DFT results

Zr4Al3C6 [P63/mmc] by Meep, on r²SCAN => ER of the wire-grid polarizer (WGP) at 248 nm 48.7 dB, pass-axis transmittance of the wire grid at 248 nm 41 %
orthorhombic BaNb5O14Ta3 [No. 26] by Meep, on r²SCAN with the gap of HSE06 => ER of the wire-grid polarizer (WGP) at 248 nm 16.6 dB, pass-axis transmittance of the wire grid at 248 nm 57 %
NiVTe2 [P-3m1] by Meep, on r²SCAN => ER of the wire-grid polarizer (WGP) at 248 nm 38.5 dB, pass-axis transmittance of the wire grid at 248 nm 43 %
orthorhombic GeTe [No. 62], gap: HSE06, wavelength: 248, period: 100, width: 30, height: 150 by Meep, on r²SCAN with the gap of HSE06 => ER of the wire-grid polarizer (WGP) at 248 nm 28.9 dB, pass-axis transmittance of the wire grid at 248 nm 53 %
Heusler GaNi2Ta by Meep, on r²SCAN => ER of the wire-grid polarizer (WGP) at 248 nm 31.2 dB, pass-axis transmittance of the wire grid at 248 nm 52 %
CoSbS [P213] by Meep, on r²SCAN+rVV10 with the gap of HSE06 => ER of the wire-grid polarizer (WGP) at 248 nm 34.7 dB, pass-axis transmittance of the wire grid at 248 nm 46 %